compound & symmetry & system & functional & remark & static dielectric constant κ \\
\hline
yttrium molybdenum oxide Y$_6$MoO$_{12}$ & R-3 & -1.5% uniaxial strain along [11-20] & GGA-PBEsol & - & 26.3 \\
CsLiHgTe2 & I-4m2 & - & r²SCAN & doubtful & 13.4 \\